Q: What does PET-OMat-S (machine-learned potential) give for Nb3O8V in Cmmm, orthorhombic?
A: The unit cell volume is 290.0 Å³ and the number of atoms in the cell is 24.

Q: What does PET-OMAD-S (machine-learned potential) give for CaS2Sc in R-3m, rhombohedral?
A: The unit cell volume (hexagonal axes) is 230.0 Å³ and the number of atoms in the cell is 12.

Task: estimate the HSE result for PbMg2F6 in P4/mmm.
Answer: unit cell volume (Z = 1) 125.7 Å³ and volume per atom 13.97 Å³

Q: What does BLYP give for monazite NdO4P?
A: The unit-cell volume (24 atoms) is 312.7 Å³.

Task: estimate the r²SCAN result for BCNb3 in Pmc2_1, orthorhombic.
Answer: cell volume (Z = 2) 122.4 Å³ and volume per atom 12.24 Å³

Q: What does r²SCAN give for Mn3Pd12Ti in P4/mmm, tetragonal?
A: The unit cell volume (Z = 1) is 237.3 Å³.

Q: What does r2SCAN+rVV10 give for C12H8FeN2 in P2_1/m, monoclinic?
A: The unit cell volume is 452.2 Å³ and the number of formula units Z is 2.

Q: What does SevenNet-0 (machine-learned potential) give for GeZrTi2O8 in I-4m2?
A: The unit-cell volume is 291.5 Å³, the number of atoms in the cell is 24 and the volume per atom is 12.15 Å³.

Task: estimate the LAK result for AlB3P2Sb2 in Cmm2.
Answer: conventional cell volume (16 atoms) 280.5 Å³

Q: What does r2SCAN+SOC give for Ta2WSiC4 in P3m1?
A: The unit-cell volume (Z = 1) is 102.6 Å³.

Q: What does rVV10+SOC give for Hf3Ir6ScY2 in Immm, orthorhombic?
A: The unit-cell volume is 447.8 Å³ and the number of atoms in the cell is 24.

Task: estimate the GGA-PBEsol result for Co2NiRu in P4/mmm, tetragonal.
Answer: unit cell volume (4 atoms) 44.42 Å³

Q: What does r²SCAN give for KCr3S5 in C2/m?
A: The unit-cell volume (Z = 4) is 690.8 Å³.

Q: What does r2SCAN+rVV10 give for Au2HgS4Sn in I-42m, tetragonal?
A: The cell volume V is 383.2 Å³, the number of formula units Z is 2 and the volume per atom is 23.95 Å³.

Q: What does SevenNet-0 (machine-learned potential) give for Ge2Ni2Sc in I4/mmm, tetragonal?
A: The cell volume V is 151.1 Å³, the number of atoms in the cell is 10 and the volume per atom is 15.11 Å³.

Q: What does r2SCAN+rVV10 give for CuGa2LiTe4 in I-4, tetragonal?
A: The cell volume V is 449.0 Å³ and the number of atoms in the cell is 16.

Task: estimate the rVV10 result for C6H8Br2N2Ni in P2/c, monoclinic.
Answer: cell volume V 453.9 Å³ and number of formula units Z 2

Task: estimate the r2SCAN+rVV10 result for AlCl2N3 in P-1, triclinic.
Answer: cell volume V 97.74 Å³ and number of formula units Z 1

Q: What does LDA give for Ag2In2SbSn in P4mm, tetragonal?
A: The conventional cell volume (Z = 1) is 136.2 Å³.

Task: estimate the AM05 result for Ba4Cu3Ge20 clathrate.
Answer: unit cell volume 1195 Å³ and number of atoms in the cell 54

Q: What does MACE-MPA-0 (machine-learned potential) give for AlCu2RhTi2 in I4/mmm, tetragonal?
A: The unit-cell volume (Z = 4) is 341.9 Å³.

Q: What does MACE-MPA-0 (machine-learned potential) give for CaO6PbTi2 in Amm2, orthorhombic?
A: The cell volume V (Z = 2) is 249.6 Å³ and the volume per atom is 12.48 Å³.

Q: What does optB88-vdW give for HgIn2Te4 in P-42m, tetragonal?
A: The cell volume is 260.9 Å³ and the number of formula units Z is 1.

Task: estimate the GGA-PBEsol result for Ni3AgZn4 in Cmmm.
Answer: unit-cell volume (16 atoms) 198.5 Å³ and volume per atom 12.40 Å³

Q: What does HSE give for BaSe2 in C2/c?
A: The unit-cell volume (Z = 4) is 403.8 Å³ and the volume per atom is 33.65 Å³.

Task: estimate the PBE+U result for BiClEuO2 in Cmcm, orthorhombic.
Answer: unit-cell volume (Z = 4) 414.6 Å³

Task: estimate the PET-OMat-S+D3(BJ) (machine-learned potential) result for Ga2In6Se7Te in Cm, monoclinic.
Answer: conventional cell volume 925.4 Å³ and number of formula units Z 2

Task: estimate the GGA-PBEsol result for AlMg6Zn in Amm2, orthorhombic.
Answer: volume of the conventional unit cell 324.4 Å³ and number of formula units Z 2

Task: estimate the rVV10 result for BN2Sc in P-6m2, hexagonal.
Answer: unit-cell volume (4 atoms) 58.94 Å³

Task: estimate the PET-OMAD-S (machine-learned potential) result for N6Nb4TaZr in P3m1, trigonal.
Answer: unit cell volume 128.4 Å³ and number of formula units Z 1

Q: What does r²SCAN give for srilankite O6Ti2Zr?
A: The unit cell volume is 379.4 Å³, the number of formula units Z is 4 and the volume per atom is 10.54 Å³.

Q: What does HISS give for V12Al3Sn in Fm-3?
A: The conventional cell volume (Z = 4) is 881.6 Å³.